Computed values

* hexagonal HgZnSSe in P63mc: PET-OMat-S (machine-learned potential) unit cell volume 201.8 Å³, number of formula units Z 2
* jalpaite Ag3CuS2: HSEsol volume of the conventional unit cell 850.1 Å³, number of atoms in the cell 48, volume per atom 17.71 Å³
* cubic intermetallic Ni2ZnIn in Fm-3m: r2SCAN volume of the unit cell (Z = 4) 214.1 Å³
* orthorhombic lithium neptunium sulfide Li2NpS3 in Cmmm: r2SCAN volume of the conventional unit cell 259.3 Å³, number of atoms in the cell 12
* cubic copper zinc arsenide CuZnAs in F-43m: PBEsol unit cell volume (Z = 4) 196.6 Å³, volume per atom 16.39 Å³
* LiNi2F5 in P-1: PBE unit cell volume 175.2 Å³, number of formula units Z 2
* monoclinic rubidium lithium actinium antimonide RbLi2AcSb2 in C2/m: SevenNet-l3i5 (machine-learned potential) volume of the conventional unit cell (Z = 2) 392.7 Å³
* hexagonal yttrium magnesium aluminum silicide Y3Mg3AlSi2 in P-62m: r2SCAN unit cell volume (9 atoms) 198.6 Å³, volume per atom 22.07 Å³
* tetragonal intermetallic HfIrAl5 in P4/mmm: r2SCAN unit cell volume (7 atoms) 117.7 Å³
* trigonal intermetallic BaCaAg2Zn2 in P-3m1: r2SCAN+SOC cell volume V 152.8 Å³, number of formula units Z 1
* orthorhombic La2CuPtAu2Ge4 in C222: HSEsol conventional cell volume 385.2 Å³, number of formula units Z 2
* β-Ag2Te in P21/c: r2SCAN+rVV10 unit-cell volume (12 atoms) 276.7 Å³
* rhombohedral Ba2AuO2Br in R-3m: SevenNet-0 (machine-learned potential) unit cell volume (hexagonal axes, 18 atoms) 507.2 Å³
* orthorhombic intermetallic LaPt2Zn2 in Fmmm: optPBE-vdW volume of the unit cell 402.1 Å³, number of formula units Z 4
* Ti2TaB6 in P6/mmm: r2SCAN conventional cell volume (Z = 1) 78.39 Å³
* monoclinic lanthanum nickel silicide LaNi9Si3 in C2/m: r2SCAN volume of the unit cell (Z = 2) 317.2 Å³